Formula & Symmetry & System & Theory & Result \\
\hline
Ba$_2$TlNbO$_6$ & No. 148 & Sr$_\text{Ba}$ defect, 1 of 8 replaced & DFT (PBEsol) & calculated widest gap near the Fermi level 2.239 eV; calculated gap between filled and empty levels 2.239 eV \\
V$_5$Cr & No. 123 & - & DFT (PBEsol) & volume 12.6 Å³/atom \\
DyCuSn & P63mc & - & r2SCAN meta-GGA & interband ε2 (3 eV) 12; interband ε2 (5 eV) 9.6 \\
LaHf$_2$N$_3$ & No. 164 & - & r2SCAN meta-GGA & wavelength (dip in reflectance) 450 nm; reflectance (dip in reflectance) 8 % \\